triclinic VSc2CoN4 in P-1, no. 2 by DFT-r2SCAN -> mass per unit volume 5.26 g cm⁻³, decomposition energy ΔEd (compound minus competing phases) 102 meV atom⁻¹, E_coh 5.90 eV atom⁻¹, density of states at the Fermi level 0.11 per eV per atom
tetragonal Pd6CoMn in P4/mmm, no. 123 by DFT-r2SCAN -> mass per unit volume 10.8 g cm⁻³
monoclinic MgCrC2O6 in P21/c, no. 14 by r²SCAN+U+rVV10 -> mass per unit volume 3.40 g cm⁻³, decomposition energy ΔEd (compound minus competing phases) 79 meV atom⁻¹
rhombohedral germanium(II) iodide in R-3m, no. 166 by rev-vdW-DF2 -> mass per unit volume 5.03 g cm⁻³, decomposition energy ΔEd (compound minus competing phases) -133 meV atom⁻¹
monoclinic PtSrSe2 in P21/c, no. 14 by DFT-r2SCAN -> mass per unit volume 7.02 g cm⁻³, decomposition energy ΔEd (compound minus competing phases) 44 meV atom⁻¹, E_coh 4.47 eV atom⁻¹
triclinic ZnB4Sb3 in P1, no. 1 by r²SCAN+rVV10 -> mass per unit volume 5.78 g cm⁻³, decomposition energy ΔEd (compound minus competing phases) 67 meV atom⁻¹, E_coh 4.36 eV atom⁻¹, density of states at the Fermi level 0.15 per eV per atom
amorphous Zn78In14Sn8 oxide by r²SCAN+rVV10 (remark: a learned potential made the glass) -> mass density ρm 5.896 g cm⁻³, E-modulus 99.393 GPa, cation coordination number (mean) 4.435, average nearest-neighbor bond length 2.018 Å, formation energy E_f -1.597 eV atom⁻¹
monoclinic BEL in C2/c, no. 15 by DFT-r2SCAN -> mass per unit volume 6.07 g cm⁻³, decomposition energy ΔEd (compound minus competing phases) 10 meV atom⁻¹, E_coh 6.66 eV atom⁻¹ [experimental value: density = 6.061 g/cm³ (monoclinic, single crystal)]
BeZn3STe3 in R3m by DFT-r2SCAN -> mass per unit volume 5.194 g cm⁻³, average nearest-neighbor distance ⟨dNN⟩ 2.458 Å, lattice parameter a 4.123 Å, lattice constant c 40.38 Å, mean distance d_avg of the 4 nearest atoms from the Be site 2.486 Å
Sr2RuNbO6 in P-62c by DFT-r2SCAN -> mass per unit volume 6.04 g cm⁻³, decomposition energy ΔEd (compound minus competing phases) 13 meV atom⁻¹, E_coh 6.02 eV atom⁻¹
a-(ZrO2)0.9(GeO2)0.05(TeO2)0.05 by r²SCAN+rVV10 (remark: a learned potential made the glass) -> dens. 5.43 g cm⁻³
cubic TaHf in Pm-3m, no. 221, -2.25% (001) biaxial strain by DFT-PBEsol -> mass per unit volume 15.55 g cm⁻³, average nearest-neighbor distance ⟨dNN⟩ 2.924 Å, shortest Ta–X distance (X in the first shell) 2.924 Å, longest Ta–neighbour distance in the first coordination sphere 2.924 Å, strain along the (001) plane normal 4.183 %
Mg4Zr7N11 in C2/m by r²SCAN+rVV10 -> mass per unit volume 5.84 g cm⁻³, decomposition energy ΔEd (compound minus competing phases) 16 meV atom⁻¹, E_coh 6.40 eV atom⁻¹, density of states at the Fermi level 0.17 per eV per atom
tetragonal zinc indate in P4122, no. 91 by DFT-r2SCAN -> mass per unit volume 6.75 g cm⁻³, decomposition energy ΔEd (compound minus competing phases) 60 meV atom⁻¹, E_coh 4.25 eV atom⁻¹
orthorhombic Ag2CsCl3 in Cmcm, no. 63 by DFT-r2SCAN -> mass per unit volume 4.091 g cm⁻³, average nearest-neighbor distance ⟨dNN⟩ 2.734 Å, lattice parameter a 9.919 Å, unit cell dimension b 13.03 Å, lattice constant c 5.716 Å, mean interatomic distance between chlorine and its 2 nearest neighbouring atoms 2.597 Å
monoclinic BaLi3Ge2 in C2/m, no. 12 by DFT-r2SCAN -> mass per unit volume 3.96 g cm⁻³, decomposition energy ΔEd (compound minus competing phases) 50 meV atom⁻¹, E_coh 2.87 eV atom⁻¹, density of states at the Fermi level 0.29 per eV per atom
tetragonal AgMgBa6 in I4/mmm, no. 139 by DFT-r2SCAN -> mass per unit volume 3.79 g cm⁻³
a-Ge38Sb14Te48 by r²SCAN+rVV10 (remark: a learned potential made the glass) -> mass density ρm 5.670 g cm⁻³, E-modulus 30.455 GPa, mean number of nearest neighbours 2.947, average nearest-neighbor bond length 2.742 Å, formation energy E_f 0.060 eV atom⁻¹
orthorhombic W2SiGe in Pmmm, no. 47 by DFT-r2SCAN -> mass per unit volume 13.05 g cm⁻³, average nearest-neighbor distance ⟨dNN⟩ 2.575 Å, lattice parameter a 3.254 Å, unit cell dimension b 3.991 Å, lattice constant c 4.589 Å, mean distance d_avg of the 12 nearest atoms from the W site 2.810 Å
a-Si20Sb43Te37 by r²SCAN+rVV10 (remark: a learned potential made the glass) -> mass density ρm 5.269 g cm⁻³, E-modulus 25.157 GPa, mean number of nearest neighbours 2.890, average nearest-neighbor bond length 2.726 Å, formation energy E_f 0.073 eV atom⁻¹
amorphous Fe53Ni33Nb14 alloy by DFT-r2SCAN (remark: a learned potential made the glass) -> mass density ρm 8.280 g cm⁻³, mean number of nearest neighbours 12.61, average nearest-neighbor bond length 2.616 Å, formation energy E_f 0.060 eV atom⁻¹
a-(GeO2)0.675(Ta2O5)0.325 by r²SCAN+rVV10 (remark: a learned potential made the glass) -> mass density ρm 5.777 g cm⁻³, E-modulus 76.813 GPa, cation coordination number (mean) 4.888, average nearest-neighbor bond length 1.865 Å, formation energy E_f -2.392 eV atom⁻¹
hexagonal Mn11Mo2Ti6 in P-6m2, no. 187 by DFT-r2SCAN -> mass per unit volume 6.67 g cm⁻³, E_coh 4.04 eV atom⁻¹, density of states at the Fermi level 0.69 per eV per atom
Ni3Os2Al6 in Immm by DFT-r2SCAN -> mass per unit volume 8.16 g cm⁻³, decomposition energy ΔEd (compound minus competing phases) 55 meV atom⁻¹, E_coh 5.29 eV atom⁻¹, density of states at the Fermi level 0.28 per eV per atom